At the r2SCAN with HSE06 band edges level, Ta$_{\mathrm{Y}}$ in M'-yttrium tantalate (space group P2/c, monoclinic) shows a trap level E$_t$ − E$_v$ (2-/-) of 5.09 eV, a trap depth E$_c$ − E$_t$ (2-/-) of 0.59 eV and a trap level E$_t$ − E$_v$ (3-/2-) of 5.53 eV.

At the hybrid DFT (HSE06) level, Br$_{\mathrm{S}}$ in NdPS (space group Pnma, orthorhombic) (Wyckoff site 4c, atomic coordinates 0.48, 0.25, 0.69) (remark: 4f levels left out) shows a trap level E$_t$ − E$_v$ (0/+) of 0.75 eV and a trap depth E$_c$ − E$_t$ (0/+) of 0.02 eV.

At the hybrid DFT (HSE06) level, V$_{\mathrm{Li}}$ in Li$_2$O$_4$Rb$_2$Si (space group P$\bar{1}$, triclinic) (on the 2i (0.43, 0.19, 0.44) site) (remark: further charges may be stable) shows a trap level E$_t$ − E$_v$ (-/0) of 0.86 eV and a trap depth E$_c$ − E$_t$ (-/0) of 4.86 eV.

At the r2SCAN with HSE06 band edges level, Ga$_{\mathrm{Sn}}$ in PtRuSn$_2$Ta$_2$ (space group I$\bar{4}$2d, tetragonal) shows a trap level E$_t$ − E$_v$ (-/0) of 0.02 eV and a trap depth E$_c$ − E$_t$ (-/0) of 1.43 eV.

At the hybrid DFT (HSE06) level, Lu$_{\mathrm{Ba}}$ in Ba$_3$Lu$_4$O$_9$ (space group R32, rhombohedral) (remark: The perfect crystal gains by a distortion that a defect or a carrier set off in another calculation, so it is probably unstable at 0 K, and these numbers are for the undistorted form; From another starting structure this defect rearranged the whole cell, so a lower form exists, its energies are upper limits, and its levels may be wrong) shows a trap level E$_t$ − E$_v$ (0/+) of 4.11 eV and a trap depth E$_c$ − E$_t$ (0/+) of 0.59 eV.

At the r2SCAN+rVV10 with HSE06 band edges level, Ni on W's site in WMoS4 (space group Cmm2) shows a trap level E$_t$ − E$_v$ (0/+) of 0.14 eV, a trap depth E$_c$ − E$_t$ (0/+) of 1.40 eV, a trap level E$_t$ − E$_v$ (-/0) of 0.55 eV, a trap depth E$_c$ − E$_t$ (-/0) of 0.99 eV, a trap level E$_t$ − E$_v$ (2-/-) of 1.08 eV and a trap depth E$_c$ − E$_t$ (2-/-) of 0.46 eV.

According to hybrid DFT (HSE06), Dy on Zn's site in ZnAs2O4 (space group P21/c) (remark: 4f levels left out) has a trap level E$_t$ − E$_v$ (0/+) of 3.68 eV, a trap depth E$_c$ − E$_t$ (0/+) of 1.17 eV, a trap level E$_t$ − E$_v$ (-/0) of 3.75 eV and a trap depth E$_c$ − E$_t$ (-/0) of 1.09 eV.

According to hybrid DFT (HSE06), Sb vacancy in MgTa2Ir3Sb3 (space group Cc) (site 4a at 0.24 0.08 0.76) has a trap level E$_t$ − E$_v$ (2-/-) of 0.93 eV, a trap depth E$_c$ − E$_t$ (2-/-) of 0.59 eV, a trap level E$_t$ − E$_v$ (3-/2-) of 1.08 eV and a trap depth E$_c$ − E$_t$ (3-/2-) of 0.44 eV.

At the r2SCAN with HSE06 band edges level, Zr$_{\mathrm{Lu}}$ in Lu$_2$O$_6$W (space group P2$_1$2$_1$2$_1$, orthorhombic) (crystallographic site 4a located at 0.01, 0.1, 0.47) (remark: further charges may be stable) shows a trap level E$_t$ − E$_v$ (0/+) of 3.88 eV and a trap depth E$_c$ − E$_t$ (0/+) of 1.09 eV.

According to r2SCAN with HSE06 band edges, Cd vacancy in Cd4OS3 (space group Pmn21) (site 4b at 0.23 0.68 0.0) has a trap level E$_t$ − E$_v$ (2-/0) of 1.13 eV and a trap depth E$_c$ − E$_t$ (2-/0) of 0.64 eV.

According to DD-RSH-CAM, N$_{\mathrm{O}}$ in B$_2$CaO$_6$Sn (space group R$\bar{3}$, rhombohedral) has a trap level E$_t$ − E$_v$ (-/0) of 4.84 eV and a trap depth E$_c$ − E$_t$ (-/0) of 3.14 eV.

At the hybrid DFT (HSE06) level, V$_{\mathrm{Er}}$ in zircon-type erbium phosphate (remark: 4f levels left out) shows a trap level E$_t$ − E$_v$ (3-/2-) of 1.76 eV and a trap depth E$_c$ − E$_t$ (3-/2-) of 6.33 eV.

According to hybrid DFT (HSE06), Si$_{\mathrm{Al}}$ in CuAu-ordered copper aluminum disulfide has a trap level E$_t$ − E$_v$ (0/+) of 2.12 eV, a trap depth E$_c$ − E$_t$ (0/+) of 0.63 eV, a trap level E$_t$ − E$_v$ (-/0) of 2.13 eV and a trap depth E$_c$ − E$_t$ (-/0) of 0.63 eV.

At the r2SCAN with HSE06 band edges level, H$_{\mathrm{i}}$ in La$_2$Ti$_2$O$_7$ (lanthanum dititanate) (space group P2$_1$, monoclinic) (remark: further charges may be stable) shows a trap level E$_t$ − E$_v$ (-/+) of 4.00 eV and a trap depth E$_c$ − E$_t$ (-/+) of 0.48 eV.

According to hybrid DFT (HSE06), F$_{\mathrm{O}}$ in amorphous HfSiO$_4$ (mean value for the sites sampled) (remark: this method failed its lab check; a learned potential made the glass) has a trap level E$_t$ − E$_v$ (0/+) of 5.07 eV, a trap depth E$_c$ − E$_t$ (0/+) of 0.87 eV, a trap level E$_t$ − E$_v$ (-/0) of 4.55 eV, a trap depth E$_c$ − E$_t$ (-/0) of 1.39 eV, a trap level E$_t$ − E$_v$ (-/+) of 4.81 eV and a trap depth E$_c$ − E$_t$ (-/+) of 1.13 eV.

At the DD-RSH-CAM level, N$_{\mathrm{S}}$ in pirquitasite (silver zinc tin sulfide) (space group I$\bar{4}$, tetragonal) shows a trap level E$_t$ − E$_v$ (-/0) of 0.97 eV and a trap depth E$_c$ − E$_t$ (-/0) of 1.15 eV.

At the hybrid DFT (HSE06) level, interstitial O in ZnSe2O5 (space group Pbcn) (remark: further charges may be stable) shows a trap level E$_t$ − E$_v$ (2-/0) of 2.19 eV and a trap depth E$_c$ − E$_t$ (2-/0) of 2.21 eV.

According to r2SCAN with HSE06 band edges, H$_{\mathrm{i}}$ in As$_2$Ru$_3$Ti$_2$ (space group R3m, rhombohedral) has a trap level E$_t$ − E$_v$ (-/+) of 0.57 eV and a trap depth E$_c$ − E$_t$ (-/+) of 0.32 eV.

According to PBE0, a vacancy of Hf next to interstitial H in monoclinic HfO2 (space group P21/c) (remark: the host may rearrange around v_Hf–H_i(0)) has a trap level E$_t$ − E$_v$ (-/0) of 2.12 eV.

At the DD-RSH-CAM level, Si$_{\mathrm{Al}}$ in zinc aluminate spinel shows a trap level E$_t$ − E$_v$ (0/+) of 7.84 eV and a trap depth E$_c$ − E$_t$ (0/+) of 0.07 eV.

According to hybrid DFT (HSE06), Nd$_{\mathrm{Ba}}$ in BaBiFMg (space group P4/nmm, tetragonal) (remark: 4f levels left out) has a trap level E$_t$ − E$_v$ (0/+) of 1.48 eV and a trap depth E$_c$ − E$_t$ (0/+) of 0.02 eV.

At the hybrid DFT (HSE06) level, Ni$_{\mathrm{Mg}}$ in Mg$_2$S$_2$SeZn (space group Cmc2$_1$, orthorhombic) shows a trap level E$_t$ − E$_v$ (0/+) of 0.13 eV, a trap depth E$_c$ − E$_t$ (0/+) of 3.68 eV, a trap level E$_t$ − E$_v$ (-/0) of 2.67 eV and a trap depth E$_c$ − E$_t$ (-/0) of 1.14 eV.

At the r2SCAN with HSE06 band edges level, Cr on Sn's site in Be2SnSiAs4 (space group I-4) shows a trap level E$_t$ − E$_v$ (-/0) of 0.69 eV and a trap depth E$_c$ − E$_t$ (-/0) of 0.62 eV.

According to hybrid DFT (HSE06), Se$_{\mathrm{O}}$ in beta-gallium oxide (space group C2/m, monoclinic) (on the 4i (0.16, 0, 0.61) site) (remark: further charges may be stable) has a trap level E$_t$ − E$_v$ (2+/4+) of 1.22 eV, a trap depth E$_c$ − E$_t$ (2+/4+) of 2.99 eV, a trap level E$_t$ − E$_v$ (0/2+) of 1.67 eV and a trap depth E$_c$ − E$_t$ (0/2+) of 2.54 eV.